DFT results

## hexagonal La$_2$GaAl$_2$Sn in P-6m2, P-6m2 order with 62% unlike pairs
PET-MAD-S 1.6 (machine-learned potential) results
energy relative to the P-6m2 ordering with 25% unlike pairs: -19.13 meV atom⁻¹